Fe5 Si3 (P6₃/mcm), Ga atom occupying a Fe lattice site (GaFe) (15-fold site), 1 in 20
functional: SCAN+rVV10
remark: doubtful
net spin moment of the cell: 32.92 μB

Zn2SiO4 (I-42d), Ag substituting for Si, 1 in 8
functional: r²SCAN+D3(BJ)
net spin moment of the cell: 3 μB
largest spin moment on one atom: 0.758 μB

Ca5 Ga2 N4 (P2₁/c), Sc atom occupying a Ca lattice site (ScCa) (site 3 of 3), 1 in 20
functional: HISS
remark: doubtful: the run may have ended in a false, metastable or unconverged electronic or spin state
net spin moment of the cell: 1 μB

Al2 Ga1 In1 O6 (R3̄), neutral In vacancy defect (VIn), 40-atom cell
functional: MGGAC
net spin moment of the cell: 2.979 μB
largest spin moment on one atom: 0.312 μB

roquesite (CuInS₂), vanadium atom occupying an In lattice site, 1 in 8
functional: SOGGA11
net spin moment of the cell: 1.941 μB
largest spin moment on one atom: 1.785 μB

H1 K1 (Fm3̄m), neutral H vacancy defect (VH), 32-atom cell
functional: DFT-LDA
net spin moment of the cell: 1 μB
largest spin moment on one atom: 0.123 μB

MnC4N6 (P42/mnm), B substituting for C, 12.5% B
functional: PBEsol+U
remark: not the ground state
net spin moment of the cell: 9 μB
largest spin moment on one atom: 4.588 μB

Cd1 K2 N12 (C2/m), neutral K vacancy defect (VK), 45-atom cell
functional: DFT-LDA
remark: doubtful
net spin moment of the cell: 1 μB